Compound; Space group; System; Method; Remark; Result
YNiAl2; Cmcm; -; r²SCAN; -; "elastic tensor component C44 68.2 GPa; elastic tensor component C55 104 GPa; elastic tensor component C66 56.5 GPa"
Sr5Al5Sb; P-6m2; -; r²SCAN; metallic, and in good metals electrons carry most of the heat; "bulk/shear modulus ratio 1.58; longitudinal wave velocity 4.37 km s⁻¹; vt 2.56 km s⁻¹; average sound speed v_avg 2.84 km s⁻¹; characteristic Debye temperature Θ 275 K; glass limit of κ_lat 0.56 W m⁻¹ K⁻¹"
La4Al2O; I4/mmm; cell parameters taken from La4Ga2O; r²SCAN; -; "mean nearest-neighbour distance 2.762 Å; average distance from the Al site to its 9 nearest neighbors 3.367 Å"
ScPt(110) (Pm-3m) covered by Sc3InN(100) (Pm-3m); -; -; r2SCAN+rVV10; -; "ideal work of separation 2.51 J/m^2; shortest nearest-neighbour distance across the interface 2.38 Å; contact potential difference Φ(film) − Φ(substrate) -0.29 eV"
C16H18O4; P21/c; -; r2SCAN+rVV10; -; "first-neighbor distance r(H–O) 0.98 Å; first-neighbor distance r(C–H) 1.08 Å; first-neighbor distance r(C–O) 1.36 Å; minimum C–C interatomic distance 1.38 Å"
Mg2BiPO6; Cmcm; substitutional Se on the O site (4-fold site), 1/24 substitution; HSE; -; substitutional energy 4.50 eV
NiSi3P4(102) (I-42m) covered by Y3GaO6(110) (Cmc21); -; -; r2SCAN+rVV10; -; "ideal work of separation 1.54 J/m^2; shortest nearest-neighbour distance across the interface 1.71 Å; interface dipole barrier -2.65 eV"
AgAl2Se4; P-42m; -; MACE-MPA-0 (machine-learned potential); -; ΔEf -0.60 eV per atom
stannite-type Cu2HgSiTe4; -; under uniaxial strain of -1% in the [100] direction; GGA-PBEsol; -; average volume per atom 27.3 Å^3/atom
CoCuP; P4/nmm; -; GGA-PBEsol; -; DOS near EF (about ±0.4 eV) 0.565 states/eV per atom
LaAuSb; P3m1; -; r2SCAN+rVV10; -; "visible light transmission (VLT) through a 10 nm film 29 %; hyperbolic bandwidth 0.13 eV; average interband contribution to Im(ε) in the 800–2500 nm range 9.6"
Ti2Si; I4/mcm; start: PBEsol; G0W0@PBEsol; -; "electron lifetime at 2 eV (G0W0 on PBEsol) 4.9 fs; inelastic mean free path λ for electrons at 2 eV from one-shot GW with a PBEsol starting point 1.3 nm; quasihole lifetime at 2 eV from one-shot GW on top of PBEsol 3.3 fs; PBEsol+G₀W₀ inelastic mean free path (IMFP) of 2 eV holes 1.1 nm; inelastic mean free path λ for electrons at 5 eV from one-shot GW with a PBEsol starting point 0.3 nm"
YAl2(BO3)2(OH)3; P3; -; r2SCAN+rVV10; -; ΔEf -2.61 eV per atom
LiMoP2O7; P21; -; r2SCAN+U; -; "hole effective density of states (Nv) at 300 K 1.1e+21 cm^-3; splitting between the top valence band and the next same-spin band 0.00 eV; ΔE to VB top of opposite spin 1.55 eV"
C15b MgCu4Sn; -; -; r²SCAN; -; "vibrational Helmholtz energy A_vib at 50 K 29 meV per atom; vibrational Helmholtz energy A_vib at 100 K 25 meV per atom; vibrational Helmholtz energy A_vib at 200 K 5 meV per atom; vibrational Helmholtz energy A_vib at 298 K -27 meV per atom; vibrational Helmholtz energy A_vib at 600 K -165 meV per atom; vibrational Helmholtz energy A_vib at 1000 K -409 meV per atom"
Ta2Te4O13; P-1; -; r²SCAN; -; "Ta 5d orbital occupancy per atom 2.3; normalized first moment of the occupied Ta 5d projected density of states about the VBM -4.16 eV; Te 5s orbital occupancy per atom 1.4; normalized first moment of the occupied Te 5s projected density of states about the VBM -8.03 eV; Te 5p orbital occupancy per atom 1.8; normalized first moment of the occupied Te 5p projected density of states about the VBM -4.47 eV"